At the HSE06 level, the (10-10) surface of Y3CuAl5 (space group P-62m) (12.0 Å film) (remark: doubtful) shows a mean density of states in a window of roughly ±0.2 eV centred on EF of 0.337 states/eV per atom.

At the HSE03 level, MoTi3C4 (space group R-3m, No. 166) shows a mean density of states in a window of roughly ±0.2 eV centred on EF of 0.202 states/eV per atom.

According to HSE06, Pu4SeS3 (space group Pm-3m) (+2.4% biaxial strain in the (001) plane, other dimensions held) has a mean density of states in a window of roughly ±0.2 eV centred on EF of 0.359 states/eV per atom, a spin polarization around the Fermi energy of 59.74 % and a maximum spin magnetic moment on a single atom of 5.160 Bohr magnetons.

At the rMS-RPBEl level, Ti2WMoC4 (space group C2/m) shows a mean density of states in a window of roughly ±0.2 eV centred on EF of 0.316 states/eV per atom.